Calculated properties

## KVOF4 [Pna21]
r2SCAN results
unit cell volume (28 atoms): 432.6 Å³
volume per atom: 15.45 Å³

## InGaSSe [No. 187]
r2SCAN+D4+SOC results
unit cell volume: 205.4 Å³
number of atoms in the cell: 8